DFT results

| formula | symmetry | functional | result |
|---|---|---|---|
| CrRh2Sn | I4/mmm | MACE-MPA-0 (machine-learned potential) | conventional cell volume 122.9 Å³; number of formula units Z 2; volume per atom 15.37 Å³ |
| Cs3IrH6 | Fm-3m | SevenNet-l3i5+D3(BJ) (machine-learned potential) | conventional cell volume (40 atoms) 724.9 Å³; volume per atom 18.12 Å³ |
| Lu2ZnSi2 | Immm | PBEsol | conventional cell volume (Z = 2) 183.1 Å³; volume per atom 18.31 Å³ |
| Nb4AsP3 | Cm | r2SCAN | conventional cell volume 261.2 Å³; number of formula units Z 2; volume per atom 16.33 Å³ |
| tetragonal LaOBiS2 | - | PBE+D3(BJ) | conventional cell volume 224.9 Å³; number of atoms in the cell 10 |
| Ti25Mo5N29 | P4/m | r2SCAN | conventional cell volume 569.9 Å³; number of atoms in the cell 59; volume per atom 9.660 Å³ |
| Zn3SnSi2O8 | C2/m | SevenNet-l3i5 (machine-learned potential) | conventional cell volume (Z = 2) 374.3 Å³ |
| Y2CSe | R-3m | r2SCAN | conventional cell volume (hexagonal axes, Z = 3) 242.5 Å³ |
| PbCO2Cl | C2/m | r2SCAN | conventional cell volume 330.1 Å³; number of formula units Z 4; volume per atom 16.50 Å³ |
| AlOF | P-3 | HSE06+D3 | conventional cell volume (18 atoms) 173.5 Å³ |
| CO2 | C2/c | SevenNet-l3i5+D3(BJ) (machine-learned potential) | conventional cell volume (Z = 4) 193.3 Å³ |
| WAs | I41md | PET-MAD-S 1.6 (machine-learned potential) | conventional cell volume 129.7 Å³; number of formula units Z 4; volume per atom 16.21 Å³ |